First-principles data

Task: estimate the r2SCAN linear response result for orthorhombic Sr3Fe2SiO8 [Pmc2_1, orthorhombic].
Answer: magnon bandwidth by linear response 136 meV, Curie-Weiss temperature by linear response -1226 K and magnon speed by linear response 49.5 km/s

Q: What does r2SCAN give for RbTaO3 [R3m]?
A: The energy of formation is -2.8 eV per atom.

Q: What does r2SCAN give for tetragonal NaZnBi [P4/nmm, tetragonal]?
A: The volume is 26 Å³ per atom.

Task: estimate the the Bethe-Salpeter equation (on r2SCAN's bands, from G0W0's gap) result for trigonal Sn2(BO3)Cl [P321, trigonal] (gap: G0W0).
Answer: calculated photon energy of the first bright exciton (counted from G0W0's gap) 4.24 eV